Simulation summary

[r2SCAN meta-GGA] Sr2Rh4GaSb3 in P-4m2: imaginary part of the dielectric constant due to interband transitions at 3 eV = 6.4, imaginary part of the dielectric constant due to interband transitions at 5 eV = 5.5
[r2SCAN meta-GGA] PaPd6Cu in P4/mmm: imaginary part of the dielectric constant due to interband transitions at 3 eV = 23, imaginary part of the dielectric constant due to interband transitions at 5 eV = 10
[HSE06 hybrid DFT] BaCu(PO4)F(010) in P212121, terminated by a half layer of O, with a half layer of O, Cu, O, P, F, BaO, BaO, F, P, O, Cu, 2 O, 2 O and Cu beneath, from the bulk band edges: surface ionization potential = 7.99 eV
[r2SCAN meta-GGA] CaCuGe2O6 in P21/c, T = 300 K: frequency at 50% cumulative lattice thermal conductivity for 100 nm grains = 71 cm⁻¹, frequency at 90% cumulative lattice thermal conductivity for 100 nm grains = 194 cm⁻¹
[r2SCAN meta-GGA] GdY2Mg3ZnGa2 in Amm2: gadolinium 5d density of states at the Fermi energy per eV per gadolinium atom = 0.62, gadolinium 4f density of states at the Fermi energy per eV per gadolinium atom = 0.029, yttrium 4d density of states at the Fermi energy per eV per yttrium atom = 0.59, zinc 3d density of states at the Fermi energy per eV per zinc atom = 0.004, gallium 4s density of states at the Fermi energy per eV per gallium atom = 0.006, gallium 4p density of states at the Fermi energy per eV per gallium atom = 0.41
[r2SCAN meta-GGA] RhPdBi in P4/nmm: absorption cross section per unit volume of a small sphere in water from 400 to 700 nm = 16 μm²/μm³, absorption cross section per unit volume of a small sphere in water from 700 to 1350 nm = 3.1 μm²/μm³
[r2SCAN+rVV10] TbBiBr6 in C2: effective electron mass m*_e (∥ [101]) = 0.99 m_e, effective electron mass in the b direction = 3.3 m_e, effective mass m_n* for electrons 3° away from [10−1] = 4.8 m_e
[r2SCAN meta-GGA] lithium orthotitanate in Cmcm: 11 component of the elastic stiffness tensor in Voigt notation = 166 GPa, 12 component of the elastic stiffness tensor in Voigt notation = 41.7 GPa, 13 component of the elastic stiffness tensor in Voigt notation = 57.0 GPa, 22 component of the elastic stiffness tensor in Voigt notation = 139 GPa, 23 component of the elastic stiffness tensor in Voigt notation = 57.2 GPa, 33 component of the elastic stiffness tensor in Voigt notation = 167 GPa